First-principles data

a learned potential, harmonic, at constant volume, on a structure that the potential relaxed and DFT didn't predicts that Gd<sub>8</sub>O<sub>5</sub>N<sub>4</sub>H<sub>2</sub> (space group R3m, no. 160) has a harmonic heat capacity at 298 K by a learned potential of 367 J/(mol K). DFT (PBEsol) gives half-Heusler TiPtGe (space group F-43m, no. 216) (P = 12 GPa) a lowest optical phonon at the zone centre (negative if imaginary) of 224.4 cm⁻¹, a mean linear thermal expansion coefficient at 300 K of 5.069 10⁻⁶/K, a mean Grüneisen parameter at 300 K of 1.456, a heat capacity at constant pressure at 300 K of 68.49 J/(mol K) and an entropy at 298.15 K of 84.60 J/(mol K). PET-OMAD, anharmonic (SCPH), at 300 K (on a structure that the potential relaxed and DFT didn't) predicts that lithium calcium iodide (LiCaI<sub>3</sub>) (space group C2/m, no. 12) (temperature: 300) has a volume at 300 K by SCPH in a learned potential of 35.61 Å³ per atom and a vibrational entropy at 300 K by SCPH in a learned potential of 235.5 J/(mol K). DFT (PBEsol) gives nordenskiöldine (CaB<sub>2</sub>SnO<sub>6</sub>) a lowest optical phonon at the zone centre (negative if imaginary) of 164.0 cm⁻¹, a mean linear thermal expansion coefficient at 300 K of 5.431 10⁻⁶/K, a mean Grüneisen parameter at 300 K of 0.789, a heat capacity at constant pressure at 300 K of 161.0 J/(mol K) and an entropy at 298.15 K of 152.3 J/(mol K). PBEsol+DMFT at 600 K gives perovskite PbRuO<sub>3</sub> (space group Pnma, no. 62) a magnetic ions' share of the states at the poorer edge of the gap by DMFT, taken as 0 if there is no gap or a wide band sets it of 0.0 % and an electronic heat capacity coefficient by DMFT of 26.5 mJ/(mol K²). PBEsol, quasi-harmonic to first order, at constant pressure, with the electrons' part, if any gives HgInSbTe (space group Pmm2, no. 25) a heat capacity at constant pressure at 300 K by PBEsol of 98.0 J/(mol K). a learned potential, harmonic, at constant volume, on a structure that the potential relaxed and DFT didn't predicts that cadmium gallium aluminum sulfide (Cd<sub>4</sub>Ga<sub>3</sub>Al<sub>5</sub>S<sub>16</sub>) (space group I-4, no. 82) has a harmonic heat capacity at 298 K by a learned potential of 605 J/(mol K). PBEsol, quasi-harmonic to first order, at constant pressure predicts that Mg2Pd2In (space group P4/mbm) has a heat capacity at constant pressure at 300 K by PBEsol of 122.5 J/(mol K). DFT (PBEsol) gives ω-Ti an entropy at 298.15 K of 30.09 J/(mol K). In experiments on Ti (II), the standard entropy is 30.6 J/(mol K) (298 K). DFT (PBEsol) predicts that ordered In<sub>0.5</sub>Ga<sub>0.5</sub>P (space group P3m1, no. 156) has a lowest optical phonon at the zone centre (negative if imaginary) of 60.08 cm⁻¹, a mean linear thermal expansion coefficient at 300 K of 4.621 10⁻⁶/K, a thermal expansion coefficient across the c axis at 300 K of 4.819 10⁻⁶/K, a thermal expansion coefficient along the c axis at 300 K of 4.226 10⁻⁶/K, a mean Grüneisen parameter at 300 K of 0.618 and a heat capacity at constant pressure at 300 K of 44.70 J/(mol K). PBEsol, harmonic predicts that perovskite KTaO<sub>3</sub> has a ratio of the lowest phonon gap's upper edge to its lower (1 if there is no gap) by PBEsol of 1.05, a zero-point energy by PBEsol of 58.1 meV per atom and a vibrational entropy at 298 K by PBEsol of 111.0 J/(mol K). PBEsol+DMFT at 600 K with a fixed double counting gives cadmium titanium sulfide (CdTi<sub>2</sub>S<sub>4</sub>) (space group Fd-3m, no. 227) (double counting: fixed, kelvin: 600) a magnetic ions' share of the states at the poorer edge of the gap by DMFT, taken as 0 if there is no gap or a wide band sets it of 0.0 % and an electronic heat capacity coefficient by DMFT of 30.8 mJ/(mol K²). PET-MAD, anharmonic (SCPH), at 300 K, on a structure that the potential relaxed and DFT didn't gives sodium lithium copper selenide (Na<sub>2</sub>Li<sub>2</sub>Cu<sub>2</sub>Se<sub>3</sub>) (space group Immm, no. 71) (temperature: 300) a volume at 300 K by SCPH in a learned potential of 18.81 Å³ per atom and a vibrational entropy at 300 K by SCPH in a learned potential of 314.1 J/(mol K). DFT-LDA gives CsCl-type CaPd (space group Pm-3m, no. 221) a mean linear thermal expansion coefficient at 300 K of 17.02 10⁻⁶/K, a mean Grüneisen parameter at 300 K of 1.809, a heat capacity at constant pressure at 300 K of 49.84 J/(mol K) and an entropy at 298.15 K of 82.32 J/(mol K). r²SCAN+rVV10, harmonic, at constant volume predicts that calcium lead tin selenide (Ca<sub>2</sub>PbSnSe<sub>4</sub>) (space group Cmmm, no. 65) has a harmonic heat capacity at 298 K by r2SCAN of 193.6 J/(mol K). PBEsol, quasi-harmonic to first order, at constant pressure, with the electrons' part, if any predicts that Ru2TbCP (space group No. 63) has a heat capacity at constant pressure at 300 K by PBEsol of 107.0 J/(mol K).